Ba3Rh2Zn in P21/c by r²SCAN → average net Bader charge per Ba atom 1.05 e, average net Bader charge per Rh atom -1.35 e, average net Bader charge per Zn atom -0.44 e
ZnAuFe in P4/nmm by r²SCAN → average net Bader charge per Fe atom 0.10 e, average net Bader charge per Au atom -0.40 e, average net Bader charge per Zn atom 0.30 e